Simulation summary

InGeSe<sub>3</sub> (space group P-31m, No. 162)
functional: r2SCAN+rVV10
volume: 25.6 Å³ per atom

radium phosphide Ra<sub>3</sub>P<sub>4</sub> (space group Fdd2, No. 43)
functional: r2SCAN+rVV10
volume: 32.2 Å³ per atom

potassium zinc phosphide K<sub>2</sub>ZnP (space group R-3m, No. 166)
functional: r²SCAN
volume: 37.6 Å³ per atom

hafnium germanide Hf<sub>3</sub>Ge (space group I-4, No. 82)
functional: r²SCAN
volume: 20.3 Å³ per atom